Simulation summary

According to DFT (PBEsol), Zr2NaN3 in Immm has a calculated least direct gap of 1.03 eV.

According to HSE06 hybrid DFT, TaCs3Te4 in R3c has a calculated least direct gap of 2.30 eV.

At the r2SCAN+U level, BaPtB2O6 in R-3 (spin-unpolarized) shows a calculated least direct gap of 2.79 eV.

According to HSEsol, delafossite TaAgN2 in R-3m has a calculated least direct gap of 2.00 eV, a density of 10.02 g/cm³ and an energy above competing phases of 249 meV/atom.

At the HSE06 hybrid DFT level, TaOI2 in C2/m shows a calculated least direct gap of 1.87 eV.

At the DFT (PBEsol) level, Tl2SnF6 in P-3m1 shows a calculated least direct gap of 4.17 eV.

According to HSE06 hybrid DFT, NaK3O2 in P-4m2 has a calculated least direct gap of 3.14 eV.

According to HSE06 hybrid DFT, YI3 in R-3 has a calculated least direct gap of 3.99 eV.

According to HSE06 hybrid DFT, CuThLiP2 in P3m1 has a calculated least direct gap of 1.49 eV and a calculated band gap with spin-orbit coupling of 0.99 eV.

At the r2SCAN+rVV10 level, CsRb3PtH4 in I4mm shows a calculated least direct gap of 1.75 eV.

At the HSE06 hybrid DFT level, AgTl2BS3 in R3 shows a calculated least direct gap of 2.73 eV.

At the HSE06 hybrid DFT level, Li7Au2N3 in R-3m shows a calculated least direct gap of 1.54 eV.